CaCrO4 (space group I41/a)
functional: r²SCAN shifted to the HSE06 gap
n∞: 2.17
electronic dielectric constant: 4.69
real part of the complex refractive index at 589 nm: 2.26
long-wavelength birefringence: 0.064
Δn(589 nm): 0.066
V-number: 15

Au(111)/ThN(100) interface
functional: r²SCAN+rVV10
work of separation: 2.69 J m-2
shortest interatomic distance across the interface: 3.08 angstrom
contact potential difference Φ(film) − Φ(substrate): 2.85 eV

double hexagonal close-packed Ce
functional: DFT (r2SCAN)
volume-normalized absorption cross section of a small nanosphere in water (400–700 nm): 6.9 μm²/μm³
volume-normalized absorption cross section of a small nanosphere in water (700–1350 nm): 2.4 μm²/μm³

Rh5SnP (space group P4/mmm)
functional: DFT (r2SCAN)
real part ε1 of the complex permittivity for 633 nm light: 3.8
absorptive part ε2 of the complex permittivity for 633 nm light: 22